Computed values

- Mg4NbPN6 [Cm, #8]: optPBE-vdW cell volume V (24 atoms) 295.2 Å³
- ScTi2Cr3 [P4/mmm, #123]: SevenNet-l3i5 (machine-learned potential) conventional cell volume (6 atoms) 90.32 Å³, volume per atom 15.05 Å³
- Bi3In3ZrTe8 [R-3m, #166]: PBEsol unit cell volume (hexagonal axes) 1499 Å³, number of formula units Z 3
- InGa6N7 [R3m, #160]: PBEsol volume of the unit cell (hexagonal axes, Z = 3) 500.8 Å³